Simulation summary

## ZnCN2 in R-3m
r2SCAN results
vibrational Helmholtz free energy at 50 K: 101 meV/atom
vibrational Helmholtz free energy at 100 K: 99 meV/atom
vibrational Helmholtz free energy at 200 K: 91 meV/atom
vibrational Helmholtz free energy at 298 K: 75 meV/atom
vibrational Helmholtz free energy at 600 K: -6 meV/atom
vibrational Helmholtz free energy at 1000 K: -163 meV/atom

## manganese platinum protactinium oxide (MnPtPaO₆) in C2/c, 600 K
r2SCAN results
frequency ω at which the normalized cumulative κ_L reaches 50%: 62 cm^-1
frequency ω at which the normalized cumulative κ_L reaches 90%: 275 cm^-1

## zirconium germanide (ZrGe₂) in Cmcm, (001) surface plane
r2SCAN results
work function φ: 4.24 eV

## Na₂Rb₂SeTe in P4mm
HSE06 results
theoretical energy band gap: 2.71 eV

## Ca₄In₃Sn intermetallic in P4/mmm
r2SCAN results
density of states at the Fermi level: 0.43 per eV per atom

## yttrium carbide (Y₄C₃) in I-43d
PBEsol results
heat of formation: -0.30 eV atom⁻¹

## NaAc(CO3)2 in Pmc21
HSE06 results
theoretical energy band gap: 6.71 eV

## rubidium lithium plutonium sulfide (RbLiPu₂S₄) in Cmcm
r2SCAN results
valence-band separation E_v1 − E_v2 within the VBM spin channel: 0.23 eV

## Sc₄Pt₂CuAu intermetallic in R-3m
r2SCAN results
ε_2^inter(0.5 eV): 104
ε_2^inter(0.75 eV): 35
ε_2^inter(1 eV): 16
ε_2^inter(1.25 eV): 9.1
ε_2^inter(1.5 eV): 6.4
ε_2^inter(2 eV): 5.2

## calcium iron vanadium oxide (Ca₃Fe₄V₆O₂₄) in P-1
r2SCAN+U results
m_h* at 14° from [1−10]: 11 m_e
hole mass 19° off the c-axis: 31 m_e
m_h* at 25° from [110]: 38 m_e

## titanium vanadium antimonide (Ti₁₀VSb₅) in C2, neutral missing antimony atom (next to 10 Ti), 32-atom supercell, elemental reference states
PBEsol results
E_f: 3.93 eV

## Heusler Ag₂InY
r2SCAN results
bare Drude plasma energy: 4.88 eV
lowest plasmon energy: 11.59 eV
localised surface plasmon Q factor (−ε_1/ε_2) for 633 nm light: 0.02
α_s (opaque sample): 43 %
daylight transmittance of a 10 nm film: 24 %
average interband ε₂ between 800 and 2500 nm: 19